Simulation summary

Q: What does hybrid DFT (HSE06) give for glassy O₆₂.₅Al₂₅Si₁₂.₅ (remark: a learned potential made the glass)?
A: The computed gap with tail states is 5.74 eV.